Simulation summary

* YIr2Ge2 (P4/nmm): Meep, on r2SCAN dense L/S contrast of the mask 97.9 %, best focus (BF) difference between two pitches on the photomask 5.6 nm